Compound, Space group, System, Functional, Wavenumber below which modes carry 50% of the heat in a polycrystal with 100 nm grains [cm-1], Wavenumber below which modes carry 90% of the heat in a polycrystal with 100 nm grains [cm-1]
Sr3Al2N4, Pnna, at 300 K, DFT (r2SCAN), 108, 438
MgZnNiTi3O9, "P3, trigonal", at T = 300 K, r2SCAN+U, 88, 212
KCuHfSe2S, "Cmcm, orthorhombic", at T = 300 K, DFT (r2SCAN), 52, 126
DyGaO3, Pnma, at 300 K, DFT (r2SCAN), 81, 288
Hg2ZnTe3, Cc, at 300 K, r2SCAN+rVV10, 23, 72
CaAs2O6, "P6_3/mcm, hexagonal", at T = 600 K, DFT (r2SCAN), 123, 381
ordered Rb0.875Na0.125Si, "Pa-3, cubic", at T = 300 K, DFT (r2SCAN), 22, 71
calcium platinum fluoride CaPtF6, "P-31c, trigonal", at T = 300 K, DFT (r2SCAN), 50, 239
ZnS, P3m1, at 600 K, DFT (r2SCAN), 69, 135
scandium oxide Sc2O3, "R-3c, rhombohedral", at T = 300 K, DFT (r2SCAN), 136, 321
aluminum bismuth arsenide Al2BiAs, "I-42d, tetragonal", at T = 600 K, r2SCAN+rVV10, 49, 120
Sr2Mg2P3, C2/m, at 600 K, DFT (r2SCAN), 61, 182
holmium gallium sulfide Ho3GaS6, "Cmc2_1, orthorhombic", at T = 300 K, DFT (r2SCAN), 45, 116
bixbyite Tm2O3, -, at T = 300 K, DFT (r2SCAN), 74, 150
sodium aluminum fluoride Na3AlF6, "P2_1/c, monoclinic", at T = 300 K, DFT (r2SCAN), 58, 270
NaAuF4, I4/mcm, at 300 K, DFT (r2SCAN), 48, 249
yttrium scandium oxide YSc3O6, "P2_1/m, monoclinic", at T = 600 K, DFT (r2SCAN), 114, 310
Ba2FeSbO6, "Fm-3m, cubic", at T = 600 K, r2SCAN+U, 90, 298
delta-AlO(OH), "Pmn2_1, orthorhombic", at T = 300 K, DFT (r2SCAN), 239, 445
Na4PbO4, P-1, at 300 K, DFT (r2SCAN), 49, 179
CaNi2O4, P2/c, at 300 K, r2SCAN+U, 93, 258
NiMn2O6, P-31m, at 300 K, r2SCAN+U, 134, 274
ytterbium indium selenide YbIn2Se4, "Cccm, orthorhombic", at T = 300 K, r2SCAN+rVV10, 33, 140
Mg3CdO4, Cmmm, at 600 K, DFT (r2SCAN), 119, 388
strontium cobalt oxide Sr6Co5O15, "C2, monoclinic", at T = 300 K, r2SCAN+U, 83, 356
NbSbO4, "Pna2_1, orthorhombic", at T = 300 K, DFT (r2SCAN), 63, 307
double perovskite Sr2YTaO6, -, at T = 600 K, DFT (r2SCAN), 67, 269
CaGe(PO4)2, "C2/c, monoclinic", at T = 300 K, DFT (r2SCAN), 94, 311
barium nickel ruthenium oxide Ba3NiRu2O9, "P6_3/mmc, hexagonal", at T = 600 K, r2SCAN+U, 65, 227
Ca2Co3O8, P-1, at 600 K, r2SCAN+U, 112, 276
K6Pb2O5, P-1, at 300 K, DFT (r2SCAN), 31, 136
Ca2PdO4, Pbam, at 300 K, DFT (r2SCAN), 139, 324